Simulation summary

YHBrI (P63mc), sheet, 1 layer
functional: r2SCAN+D3(BJ)
remark: doubtful
surface electron affinity (EA): 2.54 eV

ordered In₀.₂₅Ga₀.₇₅Sb (P4̄3m, no. 215), (2 1 0) surface plane, terminated by a half layer of InGa, with Sb beneath, from the bulk band edges
functional: r2SCAN+rVV10
surface electron affinity (EA): 4.37 eV